| Crystal | Space group | System | Theory | Remark | Result |
|---|---|---|---|---|---|
| RbUO3Cl | P21/m, #11 | (101) surface plane, Cl (out of UCl) termination above O, U (out of UCl) and O | r2SCAN | - | vertical relaxation of surface chlorine (negative towards the centre of the slab) -0.16 Å |
| A-site-ordered perovskite SrCu3Ru4O12 | - | (110) surface plane, 2 O termination above O and, on the other side, 2 O termination above Cu2Ru2O2 | r2SCAN | - | average surface energy 1.48 J m-2; azimuthally averaged mean surface stress (tensile > 0) 1.1 N/m |
| bcc W (110)/Cu2GeTe3 (010) | - | - | r2SCAN+rVV10 | - | work of separation (WoS) 2.25 J m-2; shortest interfacial contact distance 2.59 Å; work function difference (W minus Cu2GeTe3) 0.200 eV |
| Ba2VN3 | Cmce, #64 | - | r2SCAN + spin-orbit coupling | - | undoped thermopower at 900 K with ∇T along a -825 uV/K; Seebeck coefficient along b at zero doping and T = 900 K 106 uV/K; intrinsic S_cc(900 K) -253 uV/K |
| Mg3Zn2Ga | P4/mmm, #123 | - | r2SCAN | - | real part of the relative permittivity at 633 nm -24; optical dielectric constant (imaginary part, 633 nm) 6.7 |
| bixbyite diindium trioxide | - | Mg(In)-Si(In) | HSE06 | the host may rearrange around Mg_In–Si_In(+2) | charge-state transition level (2+/1+) referenced to the VBM 0.51 eV; charge-state transition level (2+/1+) under the CBM 2.09 eV |
| PtPb | P63/mmc, #194 | (10-10) surface plane, Pb termination above 2 Pt | r2SCAN | - | E_vac − E_F 4.10 eV |
| C12N2F10 | C2/c, #15 | - | r2SCAN+rVV10 | - | energy above hull (E_hull) 383 meV/atom; cohesive energy per atom 5.31 eV atom⁻¹; density 2.26 g/cm^3 |